Simulation summary

BaY₂S₄ [Pnma], Y 3d XPS peak, reference: yttrium, in space group 194 | r2SCAN | core-level-to-VBM binding energy difference: 156.18 eV | core-level shift: 0.38 eV | initial-state component of the XPS chemical shift: -1.17 eV | screening contribution to the core-level shift: 1.54 eV
chalcopyrite BeSiAs₂ | GW (G0W0@r²SCAN) | computed Eg^dir: 1.96 eV | spectral weight of the quasiparticle peak at the VBM: 0.79 | quasiparticle renormalization factor Z at the CBM: 0.80 | computed band gap including spin-orbit coupling: 1.82 eV | computed smallest same-k valence-to-conduction gap with SOC: 1.87 eV
Tl3Cu3Ta2S8 [C2], Ti on Ta's site | HSE06 (remark: further charges may be stable) | (−1/0) CTL above the VBM: 0.14 eV | (−1/0) CTL below the CBM: 2.48 eV
CuSn₃As₅ [C2/c] | r²SCAN+rVV10 | volumetric mass density: 5.47 g cm⁻³ | decomposition energy ΔEd (compound minus competing phases): 58 meV per atom | cohesive energy: 3.34 eV per atom | DOS at EF: 0.02 per eV per atom